Computed values

crystal  space group  case  method  remark  result
BiSiTe3  P-31m  silicon vacancy  r2SCAN+rVV10 with HSE06 band edges  further charges may be stable  charge-state transition level (0/+2) referenced to the VBM 0.17 eV; charge-state transition level (0/+2) under the CBM 1.01 eV; charge-state transition level (-2/0) referenced to the VBM 0.22 eV; charge-state transition level (-2/0) under the CBM 0.96 eV; charge-state transition level (-3/-2) referenced to the VBM 1.02 eV; charge-state transition level (-3/-2) under the CBM 0.16 eV
strontium zirconium fluoride SrZrF6  Cmme  fluorine vacancy, site 16o at 0.19 0.13 0.74  r2SCAN with HSE06 band edges  -  charge-state transition level (0/+1) referenced to the VBM 6.30 eV; charge-state transition level (0/+1) under the CBM 2.42 eV
cubic Mg3N2  -  lithium replacing magnesium  HSE06  further charges may be stable  charge-state transition level (-1/0) referenced to the VBM 0.71 eV; charge-state transition level (-1/0) under the CBM 2.04 eV
4H-SiC  P63mc  nitrogen interstitial paired with arsenic replacing silicon  r²SCAN  -  charge-state transition level (+1/+2) referenced to the VBM -0.10 eV; charge-state transition level (0/+1) referenced to the VBM 1.32 eV
InSiTe  R-3m  bromine replacing tellurium  HSE06  -  charge-state transition level (0/+1) referenced to the VBM 0.88 eV; charge-state transition level (0/+1) under the CBM 0.02 eV
olivine-type MgAl2S4  -  iron replacing magnesium  HSE06  -  charge-state transition level (0/+1) referenced to the VBM 0.85 eV; charge-state transition level (0/+1) under the CBM 3.22 eV; charge-state transition level (-1/0) referenced to the VBM 3.63 eV; charge-state transition level (-1/0) under the CBM 0.43 eV
alpha-quartz SiO2  -  lithium interstitial paired with a silicon vacancy  r²SCAN  the host may rearrange around v_Si–Li_i(-1)  charge-state transition level (-2/-1) referenced to the VBM 2.99 eV
magnesium zinc oxide MgZn7O8  P3m1  fluorine replacing oxygen, site 1a at 0 0 0.38  HSE06  -  charge-state transition level (0/+1) referenced to the VBM 2.77 eV; charge-state transition level (0/+1) under the CBM 0.04 eV
zinc-blende GaAs  F-43m  S on As's site next to Si on Ga's site  r²SCAN  -  charge-state transition level (+1/+2) referenced to the VBM 0.74 eV; charge-state transition level (0/+1) referenced to the VBM 0.87 eV
yttrium scandium oxide YScO3  Ibca  yttrium on the scandium site, site 8c at 0.46 0 0.25  r2SCAN with HSE06 band edges  further charges may be stable  charge-state transition level (-1/0) referenced to the VBM 5.18 eV; charge-state transition level (-1/0) under the CBM 0.44 eV
potassium cadmium antimonide KCdSb  P4/nmm  oxygen replacing antimony  r2SCAN+rVV10 with HSE06 band edges  -  charge-state transition level (0/+1) referenced to the VBM 0.36 eV; charge-state transition level (0/+1) under the CBM 0.01 eV
Bi4(P2Se6)3  P-1  bromine replacing selenium, site 2i at 0.17 0.78 0.3  HSE06  -  charge-state transition level (-1/+1) referenced to the VBM 1.50 eV; charge-state transition level (-1/+1) under the CBM 0.54 eV
Cu4SiP8  I41/a  oxygen replacing phosphorus, site 16f at 0.09 0.14 0.37  r2SCAN with HSE06 band edges  -  charge-state transition level (-1/+1) referenced to the VBM 1.00 eV; charge-state transition level (-1/+1) under the CBM 0.93 eV
α-Ge  -  sulfur substitutional paired with an arsenic substitutional  HSE06  at or just beyond a band edge in HSE06  charge-state transition level (-1/+1) referenced to the VBM 0.80 eV; charge-state transition level (-1/+1) under the CBM -0.05 eV
Ca2PdO4  Pbam  La on Ca's site  HSE06  further charges may be stable  charge-state transition level (0/+1) referenced to the VBM 1.67 eV; charge-state transition level (0/+1) under the CBM 0.77 eV
barylite-1O (BaBe2Si2O7)  -  aluminum replacing silicon  r2SCAN with HSE06 band edges  -  charge-state transition level (0/+1) referenced to the VBM 0.45 eV; charge-state transition level (0/+1) under the CBM 7.19 eV; charge-state transition level (-1/0) referenced to the VBM 1.56 eV; charge-state transition level (-1/0) under the CBM 6.08 eV
Cd4SeS3  Pmn21  sulfur on the cadmium site, site 2a at 0 0.82 0.48  HSE06  -  charge-state transition level (+1/+2) referenced to the VBM 0.31 eV; charge-state transition level (+1/+2) under the CBM 1.74 eV; charge-state transition level (0/+1) referenced to the VBM 0.53 eV; charge-state transition level (0/+1) under the CBM 1.52 eV; charge-state transition level (-1/0) referenced to the VBM 1.64 eV; charge-state transition level (-1/0) under the CBM 0.41 eV
ThNF  R-3m  Nb on Th's site  HSE06  further charges may be stable  charge-state transition level (0/+1) referenced to the VBM 2.72 eV; charge-state transition level (0/+1) under the CBM 0.57 eV
AgZnPO4  P21/c  hydrogen interstitial  HSE06  -  charge-state transition level (-1/+1) referenced to the VBM 2.90 eV; charge-state transition level (-1/+1) under the CBM 0.70 eV
Sn(IO3)4  P-1  interstitial H  r2SCAN+rVV10 with HSE06 band edges  further charges may be stable  charge-state transition level (-1/+1) referenced to the VBM 2.78 eV; charge-state transition level (-1/+1) under the CBM 1.43 eV
wurtzite ZnO  P63mc  tin replacing zinc paired with chlorine replacing oxygen  r²SCAN  -  charge-state transition level (+1/+3) referenced to the VBM 1.06 eV
Cd2GeSiP4  I-4  phosphorus vacancy  HSE06  further charges may be stable  charge-state transition level (-2/-1) referenced to the VBM 2.01 eV; charge-state transition level (-2/-1) under the CBM 0.07 eV
CdZn4Te4S  Imm2  aluminum replacing zinc, site 4d at 0 0.41 0.05  HSE06  -  charge-state transition level (0/+1) referenced to the VBM 1.99 eV; charge-state transition level (0/+1) under the CBM 0.02 eV
Ag2CdGeTe2Se2  C2  nitrogen replacing selenium  r2SCAN+rVV10 with HSE06 band edges  -  charge-state transition level (-1/0) referenced to the VBM 0.10 eV; charge-state transition level (-1/0) under the CBM 0.70 eV